{"compound": "r-BN", "space_group": "R3m", "method": "r2SCAN+rVV10", "vibrational entropy at 50 K [J/(mol K)]": 0.6, "vibrational entropy at 100 K [J/(mol K)]": 2.6, "vibrational entropy at 200 K [J/(mol K)]": 8.0, "vibrational entropy at 298 K [J/(mol K)]": 14.4, "vibrational entropy at 600 K [J/(mol K)]": 33.4, "vibrational entropy at 1000 K [J/(mol K)]": 53.6, "measured": "BN (phase not stated): standard entropy = 3.673 cal/(mol K) (298.15 K)"}
{"compound": "Ta2WFe", "space_group": "P4/mmm", "method": "PBEsol+DMFT", "Sommerfeld parameter γ [mJ/(mol K²)]": 13.120}
{"compound": "TiInSn", "space_group": "Cmcm", "system": "lattice parameters set to ZrInSn values", "method": "PBEsol+DMFT", "Sommerfeld parameter γ [mJ/(mol K²)]": 7.662}
{"compound": "Eu3Ir4Ge4", "space_group": "I-43m", "method": "DFT (r2SCAN)", "convex hull distance ΔE_hull [meV per atom]": 7, "E_coh per atom [eV per atom]": 5.36, "density of states at the Fermi level [per eV per atom]": 0.76, "Sommerfeld parameter γ from the bare DOS at E_F [mJ/(mol K²)]": 19.8, "calculated density [g/cc]": 11.24, "formation energy per atom including spin-orbit coupling [eV per atom]": -0.757}
{"compound": "FeCo4", "space_group": "R-3m", "method": "PBEsol+DMFT", "Sommerfeld parameter γ [mJ/(mol K²)]": 69.50}
{"compound": "Sr3Rh3P2", "space_group": "Pnma", "method": "DFT (r2SCAN)", "convex hull distance ΔE_hull [meV per atom]": 42, "E_coh per atom [eV per atom]": 4.44, "density of states at the Fermi level [per eV per atom]": 0.35, "Sommerfeld parameter γ from the bare DOS at E_F [mJ/(mol K²)]": 6.56, "calculated density [g/cc]": 6.22}
{"compound": "Zr2Co3Pt", "space_group": "R-3m", "method": "DFT (r2SCAN)", "convex hull distance ΔE_hull [meV per atom]": 83, "E_coh per atom [eV per atom]": 5.67, "density of states at the Fermi level [per eV per atom]": 0.80, "Sommerfeld parameter γ from the bare DOS at E_F [mJ/(mol K²)]": 11.34, "calculated density [g/cc]": 10.18, "formation energy per atom including spin-orbit coupling [eV per atom]": -0.464}
{"compound": "HfRh2Ag", "space_group": "P4/mmm", "method": "DFT (r2SCAN)", "convex hull distance ΔE_hull [meV per atom]": 106, "E_coh per atom [eV per atom]": 5.59, "density of states at the Fermi level [per eV per atom]": 0.85, "Sommerfeld parameter γ from the bare DOS at E_F [mJ/(mol K²)]": 8.00, "calculated density [g/cc]": 12.96, "formation energy per atom including spin-orbit coupling [eV per atom]": -0.564}
{"compound": "VRe8", "space_group": "I4/mmm", "method": "PBEsol+DMFT", "Sommerfeld parameter γ [mJ/(mol K²)]": 21.303}
{"compound": "Sc3SnS6", "space_group": "R-3", "method": "DFT (r2SCAN)", "vibrational entropy at 50 K [J/(mol K)]": 21, "vibrational entropy at 100 K [J/(mol K)]": 80, "vibrational entropy at 200 K [J/(mol K)]": 197, "vibrational entropy at 298 K [J/(mol K)]": 283, "vibrational entropy at 600 K [J/(mol K)]": 449, "vibrational entropy at 1000 K [J/(mol K)]": 574}
{"compound": "MnCoN2", "space_group": "P-4m2", "system": "2 + 2 superlattice", "method": "PBEsol+DMFT", "Sommerfeld parameter γ [mJ/(mol K²)]": 15.884}
{"compound": "rhombohedral perovskite LaCuO3", "system": "-3% [0001] uniaxial strain, lateral dimensions fixed", "method": "PBEsol+DMFT", "Sommerfeld parameter γ [mJ/(mol K²)]": 3.545}
{"compound": "TaCrSi2", "space_group": "Pbam", "method": "DFT (r2SCAN)", "convex hull distance ΔE_hull [meV per atom]": 59, "E_coh per atom [eV per atom]": 5.56, "density of states at the Fermi level [per eV per atom]": 0.55, "Sommerfeld parameter γ from the bare DOS at E_F [mJ/(mol K²)]": 5.16, "calculated density [g/cc]": 8.82, "formation energy per atom including spin-orbit coupling [eV per atom]": -0.366}
{"compound": "TiVCrFe", "space_group": "P4mm", "method": "DFT (r2SCAN)", "convex hull distance ΔE_hull [meV per atom]": 56, "E_coh per atom [eV per atom]": 4.44, "density of states at the Fermi level [per eV per atom]": 0.68, "Sommerfeld parameter γ from the bare DOS at E_F [mJ/(mol K²)]": 6.40, "calculated density [g/cc]": 6.47}
{"compound": "juangodoyite Na2Cu(CO3)2", "method": "DFT (r2SCAN)", "constant-volume heat capacity at 50 K [J/(mol K)]": 36, "constant-volume heat capacity at 100 K [J/(mol K)]": 92, "constant-volume heat capacity at 200 K [J/(mol K)]": 150, "constant-volume heat capacity at 298 K [J/(mol K)]": 180, "constant-volume heat capacity at 600 K [J/(mol K)]": 231, "constant-volume heat capacity at 1000 K [J/(mol K)]": 255}
{"compound": "Ca3CdTe4", "space_group": "P-43m", "method": "r2SCAN+rVV10, harmonic", "first phonon band gap edge ratio from r2SCAN (upper/lower, 1 when there is no gap)": 1.05, "vibrational zero-point energy at the r²SCAN level [meV per atom]": 21.5, "entropy of lattice vibrations at 298 K at the r2SCAN level [J/(mol K)]": 368.0}
{"compound": "In4PAs2Sb", "space_group": "P-42m", "method": "DFT (r2SCAN)", "lowest zone-center optical phonon frequency (negative if imaginary) [cm^-1]": 51.08, "isotropically averaged linear thermal expansion coefficient (TEC) at 300 K [ppm/K]": 5.001, "overall Grueneisen parameter (T = 300 K)": 0.627, "constant-pressure heat capacity (Cp) at 300 K [J/(mol K)]": 189.52, "S(298.15 K) [J/(mol K)]": 307.36}
{"compound": "C15 TaCo2", "method": "PBEsol+DMFT", "Sommerfeld parameter γ [mJ/(mol K²)]": 19.539}
{"compound": "PtTeSe4", "space_group": "C2/m", "method": "r2SCAN+rVV10", "convex hull distance ΔE_hull [meV per atom]": 70, "E_coh per atom [eV per atom]": 3.40, "density of states at the Fermi level [per eV per atom]": 0.09, "Sommerfeld parameter γ from the bare DOS at E_F [mJ/(mol K²)]": 1.32, "calculated density [g/cc]": 7.14, "formation energy per atom including spin-orbit coupling [eV per atom]": -0.149}
{"compound": "Ca2B2O5", "space_group": "P21/c", "method": "DFT (r2SCAN)", "constant-volume heat capacity at 50 K [J/(mol K)]": 17.1, "constant-volume heat capacity at 100 K [J/(mol K)]": 59.4, "constant-volume heat capacity at 200 K [J/(mol K)]": 113.4, "constant-volume heat capacity at 298 K [J/(mol K)]": 144.0, "constant-volume heat capacity at 600 K [J/(mol K)]": 189.9, "constant-volume heat capacity at 1000 K [J/(mol K)]": 209.7, "measured": "heat capacity = 147.1 J/(mol K) (298 K)"}
{"compound": "SrCoSn2Ge", "space_group": "I4mm", "method": "PBEsol+DMFT", "Sommerfeld parameter γ [mJ/(mol K²)]": 6.685}
{"compound": "BaAuGaGe2", "space_group": "I-4m2", "method": "DFT (r2SCAN)", "convex hull distance ΔE_hull [meV per atom]": 55, "E_coh per atom [eV per atom]": 3.69, "density of states at the Fermi level [per eV per atom]": 0.24, "Sommerfeld parameter γ from the bare DOS at E_F [mJ/(mol K²)]": 2.85, "calculated density [g/cc]": 8.01, "formation energy per atom including spin-orbit coupling [eV per atom]": -0.486}
{"compound": "Fe2RuSi", "space_group": "P4mm", "method": "DFT (r2SCAN)", "convex hull distance ΔE_hull [meV per atom]": 87, "E_coh per atom [eV per atom]": 5.34, "density of states at the Fermi level [per eV per atom]": 0.78, "Sommerfeld parameter γ from the bare DOS at E_F [mJ/(mol K²)]": 7.32, "calculated density [g/cc]": 8.37}
{"compound": "CoAl5", "space_group": "I4/mcm", "method": "PBEsol+DMFT at 600 K with a fixed double counting", "magnetic-ion character at the poorer band edge in DMFT, set to 0 if gapless or if a wide band determines the gap [%]": 0.00, "electronic heat capacity coefficient by DMFT [mJ/(mol K²)]": 4.38}
{"compound": "Ta2RhZn", "space_group": "P4/nmm", "method": "PET-MAD, harmonic, on a structure that the potential relaxed and DFT didn't", "upper edge divided by lower edge of the lowest-frequency gap in the phonon spectrum computed with a machine-learning force field (1 without a gap)": 1, "zero-point energy from a machine-learned potential [meV per atom]": 25.2, "harmonic lattice entropy at 298 K from ML force field phonons [J/(mol K)]": 149.6}
{"compound": "chalcopyrite CuBSe2", "method": "DFT-PBEsol", "isotropically averaged linear thermal expansion coefficient (TEC) at 300 K [ppm/K]": 7.921, "overall Grueneisen parameter (T = 300 K)": 1.133, "constant-pressure heat capacity (Cp) at 300 K [J/(mol K)]": 85.44, "S(298.15 K) [J/(mol K)]": 108.08}
{"compound": "CaPd6Sn4", "space_group": "P-6m2", "method": "DFT (r2SCAN)", "convex hull distance ΔE_hull [meV per atom]": 6, "E_coh per atom [eV per atom]": 4.22, "density of states at the Fermi level [per eV per atom]": 0.30, "Sommerfeld parameter γ from the bare DOS at E_F [mJ/(mol K²)]": 7.8, "calculated density [g/cc]": 9.05, "formation energy per atom including spin-orbit coupling [eV per atom]": -0.608}
{"compound": "Pd3Pt3Zn2", "space_group": "Pmmm", "method": "DFT (r2SCAN)", "convex hull distance ΔE_hull [meV per atom]": 37, "E_coh per atom [eV per atom]": 4.38, "density of states at the Fermi level [per eV per atom]": 1.03, "Sommerfeld parameter γ from the bare DOS at E_F [mJ/(mol K²)]": 19.52, "calculated density [g/cc]": 14.67, "formation energy per atom including spin-orbit coupling [eV per atom]": -0.328}
{"compound": "PdPt14Sb", "space_group": "Cmmm", "method": "DFT (r2SCAN)", "convex hull distance ΔE_hull [meV per atom]": 18, "E_coh per atom [eV per atom]": 5.45, "density of states at the Fermi level [per eV per atom]": 1.05, "Sommerfeld parameter γ from the bare DOS at E_F [mJ/(mol K²)]": 39.4, "calculated density [g/cc]": 19.5, "formation energy per atom including spin-orbit coupling [eV per atom]": -0.045}
{"compound": "AgTe2Se", "space_group": "I4/mmm", "method": "r2SCAN+rVV10", "convex hull distance ΔE_hull [meV per atom]": 19, "E_coh per atom [eV per atom]": 2.75, "density of states at the Fermi level [per eV per atom]": 0.49, "Sommerfeld parameter γ from the bare DOS at E_F [mJ/(mol K²)]": 4.56, "calculated density [g/cc]": 7.20, "formation energy per atom including spin-orbit coupling [eV per atom]": -0.032}
{"compound": "Ba2TaNbO6", "space_group": "Fm-3m", "method": "PBEsol+DMFT", "Sommerfeld parameter γ [mJ/(mol K²)]": 8.97}
{"compound": "SrLa2Mn3O9", "space_group": "P-3m1", "method": "r2SCAN+U", "convex hull distance ΔE_hull [meV per atom]": 13, "density of states at the Fermi level [per eV per atom]": 0.07, "Sommerfeld parameter γ from the bare DOS at E_F [mJ/(mol K²)]": 2.4, "calculated density [g/cc]": 6.41}